{"formula": "BaCuO5Pr2", "sg": "P4/mbm", "xc": "DFT (r2SCAN)", "remark": "4f levels left out", "computed smallest direct band-gap energy Eg,dir [eV]": 2.45}
{"formula": "tetragonal perovskite O3PbTi", "xc": "LAK", "computed band gap [eV]": 2.46}
{"formula": "Ca2Pt4ZnSn3", "sg": "P-4m2", "xc": "DFT (r2SCAN)", "mean Bader charge on calcium atoms [e]": 1.47, "mean Bader charge on platinum atoms [e]": -1.23, "mean Bader charge on zinc atoms [e]": 0.39, "mean Bader charge on tin atoms [e]": 0.53}
{"formula": "CoIrO8Rh2", "sg": "Cmmm", "case": "neutral N interstitial, calculated in a cell of 24 atoms", "xc": "DFT (PBEsol)", "DOS within ~0.4 eV of EF [states/eV per atom]": 0.510}
{"formula": "Mg2Cd2STe3", "sg": "Cm", "case": "-3.6% biaxial strain in the (001) plane, other dimensions held", "xc": "DFT (PBEsol)", "frequency of the lowest Γ-point optical mode (negative values denote imaginary frequencies) [1/cm]": 21.96}
{"formula": "Co5Fe2Ge", "sg": "Pbam", "xc": "DFT (r2SCAN)", "bulk elastic modulus [GPa]": 187}
{"formula": "NaPd3Si2", "sg": "Imm2", "xc": "DFT (r2SCAN)", "plasma energy [eV]": 3.07, "root-mean-square Fermi velocity [×10⁵ m/s]": 5.47, "bulk resistivity × electron mean free path [×10⁻¹⁶ Ω m²]": 29.6, "minimum plasma frequency [eV]": 2.87, "largest principal value of ωp [eV]": 3.19, "product of bulk resistivity and mean free path (ρ0λ) along the optimal axis [×10⁻¹⁶ Ω m²]": 26.8}
{"formula": "N3Ta2Ti", "sg": "P-62c", "xc": "r2SCAN-L", "formation energy from the elements [eV per atom]": -1.44}
{"formula": "Au3Cl8Rb3", "sg": "C2/c", "xc": "r2SCAN+rVV10 shifted to the HSE06 gap", "refractive index at 589 nm in a direction 37° from the a axis": 0.03, "n (E ∥ b, λ = 589 nm)": 2.01, "n (λ = 589 nm, E at 27° to c)": 2.05}
{"formula": "Ca2HfP4Zr", "sg": "P2/m", "xc": "MACE-MPA-0 (machine-learned potential)", "frequency of the lowest Γ-point optical mode (negative values denote imaginary frequencies) [1/cm]": 92.37}
{"formula": "GeS4Sr2", "sg": "P21/m", "xc": "r2SCAN+rVV10", "volume per atom [Å³/atom]": 24.8}
{"formula": "AuGeRh2", "sg": "P4/mmm", "xc": "DFT (r2SCAN)", "C11 [GPa]": 279, "C12 [GPa]": 156, "C13 [GPa]": 160, "C33 [GPa]": 251, "C44 [GPa]": 70.1, "C66 [GPa]": 51.9}
{"formula": "AlInN2Zr4", "sg": "P-6m2", "xc": "DFT (r2SCAN)", "In-site Vzz [×10²¹ V/m²]": -24.0, "ηQ(In)": 0.00, "modulus of the indium nuclear quadrupole coupling e²Qq/h [MHz]": 448, "position of the highest-frequency peak in the indium NQR spectrum [MHz]": 74.7, "Al-site Vzz [×10²¹ V/m²]": -4.92, "ηQ(Al)": 0.00}
{"formula": "a-Al0.38Si0.28Sr0.2Hf0.14O1.131N0.319", "xc": "r2SCAN+rVV10", "remark": "a learned potential made the glass; this method failed its lab check; its conductivities tend to be low", "kAF (T = 300 K) [W m-1 K-1]": 0.740, "300 K thermal diffusivity [mm²/s]": 0.359}
{"formula": "Mg4NiAu2", "sg": "R-3m", "xc": "HSEsol", "DOS within ~0.2 eV of EF [states/eV per atom]": 0.301}
{"formula": "Fe2O6ScSn", "sg": "P1", "case": "119Sn Mössbauer spectrum", "xc": "DFT (r2SCAN)", "isomer shift at Sn nuclei (CaSnO3 or SnO2 standard) [mm/s]": 0.21, "QS(Sn) [mm/s]": -0.30, "Sn-site Vzz [×10²¹ V/m²]": 3.56, "ηQ(Sn)": 0.35}